Calculated properties

At the r2SCAN meta-GGA level, Ru2TbSi2 (space group I4/mmm) shows an energy above hull (E_hull) of 0.0 meV per atom, an electronic DOS g(E_F) of 0.42 per eV per atom, a γ_bare of 4.90 mJ/(mol K²) and a density of 8.36 g cm⁻³.
At the r2SCAN meta-GGA level, Cu2Ni7Ca3 (space group R-3m) shows an energy above hull (E_hull) of 0.0 meV per atom, an E_coh per atom of 4.00 eV atom⁻¹, an electronic DOS g(E_F) of 0.70 per eV per atom, a γ_bare of 19.8 mJ/(mol K²) and a density of 6.34 g cm⁻³.
At the r2SCAN meta-GGA level, FeWSc (space group Imma) shows an energy above hull (E_hull) of 131 meV per atom, an E_coh per atom of 5.51 eV atom⁻¹, an electronic DOS g(E_F) of 0.74 per eV per atom, a γ_bare of 5.22 mJ/(mol K²), a density of 9.62 g cm⁻³ and a SOC-corrected formation energy of 0.053 eV atom⁻¹.
According to r2SCAN meta-GGA, Co3NiPt12 (space group P4/mmm) has an energy above hull (E_hull) of 3 meV per atom, an E_coh per atom of 5.56 eV atom⁻¹, an electronic DOS g(E_F) of 0.98 per eV per atom, a γ_bare of 36.8 mJ/(mol K²), a density of 18.52 g cm⁻³ and a SOC-corrected formation energy of -0.108 eV atom⁻¹.
According to r²SCAN+rVV10, Bi4PtPd (space group P21/c) has an energy above hull (E_hull) of 15 meV per atom, an E_coh per atom of 3.69 eV atom⁻¹, an electronic DOS g(E_F) of 0.32 per eV per atom, a γ_bare of 4.62 mJ/(mol K²), a density of 12.35 g cm⁻³ and a SOC-corrected formation energy of -0.178 eV atom⁻¹.
According to r²SCAN+rVV10, Hg6As2IBr2 (space group P-1) has an energy above hull (E_hull) of 118 meV per atom, an E_coh per atom of 1.50 eV atom⁻¹, an electronic DOS g(E_F) of 0.13 per eV per atom, a γ_bare of 3.4 mJ/(mol K²), a density of 8.01 g cm⁻³ and a SOC-corrected formation energy of -0.137 eV atom⁻¹.
According to r2SCAN meta-GGA, In2Hf6N (space group Fm-3m) has an energy above hull (E_hull) of 71 meV per atom, an E_coh per atom of 5.85 eV atom⁻¹, an electronic DOS g(E_F) of 0.99 per eV per atom, a γ_bare of 21.06 mJ/(mol K²), a density of 12.45 g cm⁻³ and a SOC-corrected formation energy of -0.548 eV atom⁻¹.
According to r²SCAN+rVV10, InSnSb (space group Cm) has an energy above hull (E_hull) of 137 meV per atom, an E_coh per atom of 2.97 eV atom⁻¹, an electronic DOS g(E_F) of 0.38 per eV per atom, a γ_bare of 2.67 mJ/(mol K²), a density of 7.18 g cm⁻³ and a SOC-corrected formation energy of 0.003 eV atom⁻¹.
According to r2SCAN meta-GGA, Au9Sr3Ge2 (space group Pnnm) has an energy above hull (E_hull) of 5 meV per atom, an E_coh per atom of 3.71 eV atom⁻¹, an electronic DOS g(E_F) of 0.38 per eV per atom, a γ_bare of 12.3 mJ/(mol K²), a density of 11.95 g cm⁻³ and a SOC-corrected formation energy of -0.574 eV atom⁻¹.
According to r2SCAN meta-GGA, Pr4MgCo (space group F-43m) has an energy above hull (E_hull) of 17 meV per atom, an electronic DOS g(E_F) of 0.78 per eV per atom, a γ_bare of 10.98 mJ/(mol K²), a density of 6.11 g cm⁻³ and a non-4f contribution to the total magnetic moment of 0.00 μB per formula unit.
According to r2SCAN meta-GGA, Ti3CoPt (space group P21/m) has an energy above hull (E_hull) of 122 meV per atom, an E_coh per atom of 5.42 eV atom⁻¹, an electronic DOS g(E_F) of 0.66 per eV per atom, a γ_bare of 7.75 mJ/(mol K²), a density of 8.78 g cm⁻³ and a SOC-corrected formation energy of -0.531 eV atom⁻¹.
At the r2SCAN meta-GGA level, Co3Y5 (space group I4/mcm) shows an energy above hull (E_hull) of 72 meV per atom, an E_coh per atom of 4.36 eV atom⁻¹, an electronic DOS g(E_F) of 0.63 per eV per atom, a γ_bare of 11.92 mJ/(mol K²) and a density of 5.60 g cm⁻³.